- Sr4VMoO8 (space group C2/m, No. 12): r2SCAN+U volume of the unit cell 385.8 Å³, number of atoms in the cell 28
- DyNi4In6 (space group P-6m2, No. 187): r2SCAN meta-GGA volume of the unit cell 201.3 Å³, number of atoms in the cell 11